compound & space group & method & self-consistent r2SCAN anisotropy field [T] & hardness parameter κ from self-consistent r2SCAN calculations & self-consistent r2SCAN energy-product limit [kJ/m³] & magnetization μ_0M (r2SCAN) [T] \\
\hline
FeCoP & P-62m & r2SCAN meta-GGA & -0.4 & 0.00 & 0 & 0.80 \\